Computed values

At the r2SCAN meta-GGA level, Co3 Cr1 Ir12 (P4/mmm) shows a density of states at the Fermi level with spin-orbit coupling of 0.93 per eV per atom and a cohesive energy per atom with spin-orbit coupling (SOC) of 5.91 eV per atom.
According to r2SCAN meta-GGA, B4 Cr1 Ta1 (Immm) has a density of states at the Fermi level with spin-orbit coupling of 0.22 per eV per atom and a cohesive energy per atom with spin-orbit coupling (SOC) of 6.47 eV per atom.
At the r2SCAN+rVV10 level, YAuTe2 (Amm2) shows a density of states at the Fermi level with spin-orbit coupling of 0.18 per eV per atom.
According to r2SCAN meta-GGA, Ba6 N6 O1 Os2 (R-3) has a density of states at the Fermi level with spin-orbit coupling of 0.26 per eV per atom.